tetragonal SrCaCoMoO6 (space group I-4) by SevenNet-0 (machine-learned potential) (remark: doubtful: the cell and its end members may not have kept one structure) => energy relative to the composition-weighted average of Sr2CoMoO6 and Ca2CoMoO6 in their I4/m forms 2.681 meV/atom